r2SCAN with HSE06 band edges run on Ta4Co5As5 (space group #82), V_{Co} center, 8g site at (0.11, 0.71, 0.49), under growth conditions most favorable to the defect finished: defect formation energy E^f for a mid-gap Fermi level = 0.89 eV